DFT results

crystal & symmetry & theory & result \\
\hline
yttrium monosilicide & P2$_1$/m & DFT-r2SCAN & volume of the conventional unit cell (4 atoms) 86.92 Å³ \\
3C-germanium carbide & - & GFN1-xTB (tight binding) & cell volume (8 atoms) 99.36 Å³ \\